We ran r2SCAN meta-GGA on As1 Ce1 O1 Se2 (P21/m, no. 11) and found that its magnetic moment per atom is 0.16 Bohr magnetons per atom. We ran r2SCAN with HSE06 band edges on an O-on-P substitution in chalcopyrite GaAs0.5P0.5 (optimal growth conditions for forming the defect) and found that its defect formation energy of the +1 charge state for EF at the valence band edge is 1.30 eV, its defect formation energy of the 0 charge state for EF at the valence band edge is 2.37 eV and its defect formation energy of the -1 charge state for EF at the valence band edge is 3.80 eV. We ran r2SCAN meta-GGA on a MgCu4Sn-type LaMgNi4(311) slab and found that its γ_surf is 1.46 J m⁻². We ran HSE06 hybrid DFT on an ordered Mg0.25Hg0.75Te(100) slab (Pmn21, no. 31) (top layer MgHgTe2, then Hg2Te2, from the bulk band edges) and found that its E_vac − E_VBM is 5.41 eV.